Simulation summary

Ca5Ge3H (I4/mcm) / r2SCAN / rms displacement at 298 K (Ca, c) 0.127 Å / rms displacement at 298 K (Ca, perpendicular to c) 0.105 Å / rms displacement at 298 K (Ge, c) 0.108 Å / rms displacement at 298 K (Ge, perpendicular to c) 0.093 Å / rms displacement at 298 K (H, c) 0.154 Å / rms displacement at 298 K (H, perpendicular to c) 0.163 Å
Sb4S3SeTe2 (R3m), +1.8% [11-20]/[1-100] shear strain / r²SCAN+D3(BJ) (remark: without LO-TO splitting) / top optical phonon 256 cm-1
La12In3Sn (P4/mmm) / r2SCAN / energy of formation -0.43 eV/atom
C18H10Cl2N2O4 (P21/c) / HSE06 / computed least direct gap 1.79 eV / computed band gap with spin-orbit coupling 1.79 eV
Fe2TcBr8 (C2/m) / r²SCAN+U+rVV10 / energy above hull 92 meV/atom / density 4.36 g/cm³
Ca2ScTaO6 (Fm-3m) / PBEsol / energy of formation -3.17 eV/atom
Ti2PdCuGa2 (P-6m2) / r2SCAN / absorption of a small sphere in water (400 to 700 nm) 16 μm²/μm³ / absorption of a small sphere in water (700 to 1350 nm) 4.3 μm²/μm³
HfTiMoCo (F-43m) / r2SCAN / energy of formation -0.15 eV/atom
WMnNi6 (P4/mmm) / r2SCAN / shear modulus 108 GPa / Young's modulus 279 GPa / Poisson ratio 0.29 / density 10.7 g/cm³ / hydrostatic bulk modulus 220 GPa / universal anisotropy index 0.59
CaAg2TeS4 (Imma) / r2SCAN / field gradient Vzz (Ca) 1.03 ×10²¹ V/m² / field gradient's asymmetry (Ca) 0.33 / quadrupole coupling size (Ca) 1.01 MHz / highest NQR line (Ca) 0.215 MHz / field gradient Vzz (Te) -5.18 ×10²¹ V/m² / field gradient's asymmetry (Te) 0.68
Zr2GeAs3 (P-4m2) / r2SCAN / energy of formation -0.89 eV/atom
Cmcm CsCuO(010) on Fd-3m Si(111), fit 4 / r²SCAN+rVV10 with HSE06 band edges / valence offset (film less substrate) -0.0154 eV / conduction offset (film less substrate) 1.06 eV
Sr2CrSnO6 (C2/m) / HSE06 / sizes of the largest moments within atomic spheres (Cr) 1.69 μB
Pt4AuIn (P21/m) / r2SCAN / states at Fermi level with spin-orbit coupling 0.60 per eV per atom
Ag2Al2TeSe3 (C2) / r2SCAN / computed band gap 1.69 eV
Fr2V3O8 (P4bm) / r²SCAN+U / energy above hull 0.0 meV/atom / density 4.81 g/cm³ / formation energy with spin-orbit coupling -2.437 eV/atom
LuAgS2 (I41/amd) / r2SCAN / mean Bader basin volume (Ag) 19.6 Å³ / mean Bader basin volume (Lu) 13.7 Å³ / mean Bader basin volume (S) 25.5 Å³
Cs2Te (Pnma) / r²SCAN+rVV10 / bulk modulus 9 GPa
CaO3 (Aea2), (001) biaxial strain, ε = +1.5% / r2SCAN / lowest optical phonon at the zone centre (negative if imaginary) 86.63 cm⁻¹ / mean electronic relative permittivity 2.986 / long-wavelength refractive index (mean over directions) 1.728
Sr2Au15Sb2 (R-3m) / r2SCAN / field gradient Vzz (Sr) 4.28 ×10²¹ V/m² / field gradient's asymmetry (Sr) 0.00 / quadrupole coupling size (Sr) 31.6 MHz / highest NQR line (Sr) 5.26 MHz / field gradient Vzz (Sb) -5.01 ×10²¹ V/m² / field gradient's asymmetry (Sb) 0.00
La21Fe8C12Sb7 (Fm-3m) / r2SCAN / states at the Fermi level 0.44 per eV per atom
TaCoNiCu (Pmmm), on the lattice of TaRuNiCu / r2SCAN / lowest optical phonon at the zone centre (negative if imaginary) 112.1 cm⁻¹
Sr4BaTe5 (I4/mmm) / PBEsol / volume 37.3 Å³/atom
Bi2Mg4O9 (P-3c1), O monovacancy (V_O), on the 12g position, fractional coordinates 0.03, 0.37, 0.92 / r²SCAN with HSE06 band edges (remark: further charges may be stable) / unpaired electrons (charge +2) 0.00 / unpaired electrons (charge +1) 1 / unpaired electrons (charge 0) 0.00
Cd4PbSTe4 (R3m) / ωB97X (remark: doubtful: the k-mesh, or the interpolation on it, may be too coarse) / computed smallest direct gap 7.287 eV
PbMgIn2Br6 (R3) / r²SCAN+rVV10 / energy of formation -1.06 eV/atom
Sc3RhGa2AlGe2 (Amm2) / r2SCAN / field gradient Vzz (Al) -3.04 ×10²¹ V/m² / field gradient's asymmetry (Al) 0.36 / quadrupole coupling size (Al) 10.8 MHz / highest NQR line (Al) 3.16 MHz / field gradient Vzz (Ge) -7.49 ×10²¹ V/m² / field gradient's asymmetry (Ge) 0.45
Ca2PdSn3 (Cm) / r2SCAN (remark: metallic, and in good metals electrons carry most of the heat) / electronic thermal conductivity by Wiedemann Franz at 300 K 12 W/(m K) / bulk over shear modulus 2.24 / longitudinal sound speed 3.92 km/s / transverse sound speed 2.07 km/s / mean sound speed 2.32 km/s / Debye temperature 235 K / minimum lattice thermal conductivity 0.52 W/(m K)
ZrNbSi (Pnma), (210) surface / r2SCAN / work function 4.21 eV
Ba8Sb5S (I-4) / r²SCAN+rVV10 / states at the Fermi level 0.67 per eV per atom
Re3Tc (P63/mmc) / r2SCAN / reflectance (450 nm) 57 % / reflectance (550 nm) 57 % / reflectance (633 nm) 57 % / reflectance (650 nm) 57 %
AgSnSi2Te6 (C2/c) / r²SCAN+rVV10 / plasma frequency 1.62 eV / rms Fermi velocity 2.62 ×10⁵ m/s / resistivity times mean free path 53.6 ×10⁻¹⁶ Ω m² / lowest plasma frequency 1.08 eV / highest plasma frequency 2.22 eV / resistivity times mean free path along best axis 31.0 ×10⁻¹⁶ Ω m²